DFT results

* orthorhombic Ba<sub>3</sub>GeI<sub>2</sub> [Fddd, no. 70]: r2SCAN+rVV10 electron density of states mass 0.93 m_e, effective density of conduction states at 300 K 2.3e+19 per cm³, distance to the next conduction band 0.00 eV, hole mass 6.9 m_e, hole density of states mass 4.8 m_e, effective density of valence states at 300 K 2.7e+20 per cm³
* monoclinic Pd<sub>5</sub>BH<sub>4</sub> [C2/m, no. 12]: anisotropic Eliashberg theory in r2SCAN superconducting temperature by anisotropic Eliashberg theory in r2SCAN 1.1 K
* MnFe2InC [C2/m]: r2SCAN meta-GGA (remark: metallic, and in good metals electrons carry most of the heat) bulk over shear modulus 1.68, longitudinal sound speed 5.67 km/s, transverse sound speed 3.27 km/s, mean sound speed 3.63 km/s, Debye temperature 463 K, minimum lattice thermal conductivity 1.3 W/(m K)
* monoclinic In<sub>4</sub>Al<sub>3</sub>P<sub>6</sub>Bi [Cm, no. 8]: HSE06 hybrid DFT calculated band gap 1.22 eV
* monoclinic Tl<sub>2</sub>Cu<sub>2</sub>ZrSe<sub>4</sub> [C2/m, no. 12], (001) in-plane biaxial strain of +1%: GGA-PBEsol volume 22.7 Å³/atom
* double perovskite Ba<sub>2</sub>MnMoO<sub>6</sub>: Boltzmann equation in r2SCAN+U (remark: without scattering by spins) ratio of the best direction's lattice thermal conductivity to the worst's at 300 K by the Boltzmann equation in r2SCAN+U 1.00, lattice thermal conductivity in its worst direction at 300 K by the Boltzmann equation in r2SCAN+U 3.65 W/(m K), mean lattice thermal conductivity at 300 K by the Boltzmann equation in r2SCAN+U 3.65 W/(m K), mean lattice thermal conductivity in r2SCAN+U at 300 K in grains of 50 nm 2.7 W/(m K)
* diamond cubic Si [Fd-3m, no. 227], B<sub>Si</sub>-Si<sub>i</sub>: HSE06 hybrid DFT (remark: shallow levels aren't counted) highest stable charge 1 e, lowest stable charge -1 e
* melt-quenched amorphous Hf<sub>0.88</sub>Al<sub>0.12</sub>O<sub>0.78</sub>N<sub>0.78</sub>: r2SCAN+rVV10 (remark: a learned potential made the glass) harmonic heat capacity (100 K) 0.110 J/(g K), harmonic heat capacity (150 K) 0.161 J/(g K), harmonic heat capacity (200 K) 0.202 J/(g K), harmonic heat capacity (250 K) 0.234 J/(g K), harmonic heat capacity (300 K) 0.258 J/(g K), harmonic heat capacity (400 K) 0.289 J/(g K)
* β-Ga2O3 [C2/m], F on O's site next to Ti on Ga's site: PBE0 transition level above valence band (+2/+1) 3.25 eV
* orthorhombic Ca<sub>3</sub>Ga<sub>4</sub>O<sub>9</sub> [Cmm2, no. 35]: HSE06 hybrid DFT formation energy -2.42 eV/atom
* rhombohedral LaAlO<sub>3</sub>(11-20) on cubic InP(110): r2SCAN+rVV10 work of separation 0.830 J/m², shortest distance across 2.17 Å, interface dipole -0.419 eV
* cubic Al<sub>4</sub>Sb<sub>3</sub>As(210) surface [P-43m, no. 215], top layer a half-occupied layer of Al, then Al and SbAs, from the bulk band edges: r2SCAN+rVV10 surface electron affinity 3.81 eV
* monoclinic TlGaCl<sub>4</sub> [P2<sub>1</sub>/m, no. 11]: r2SCAN+rVV10 formation energy -1.39 eV/atom
* orthorhombic HfZrP<sub>2</sub>S<sub>2</sub> [Imm2, no. 44]: r2SCAN meta-GGA colour CIELAB (L*) 67, colour CIELAB (a*) -2, colour CIELAB (b*) -7, colour CIELAB (C*) 7
* tetragonal VCoPt<sub>14</sub> [P4/mmm, no. 123], neutral B<sub>i</sub>, 32-atom supercell, referenced to the pure elements: GGA-PBEsol formation energy -0.08 eV
* rhombohedral CdGa<sub>4</sub>P<sub>4</sub>S [R3m, no. 160]: r2SCAN meta-GGA largest longitudinal e 0.04 C/m², largest longitudinal d 0.6 pC/N, largest shear d 1.2 pC/N, size of hydrostatic d 0.0 pC/N, largest longitudinal g 6.0 mV m/N, largest thickness coupling k2 0.0 %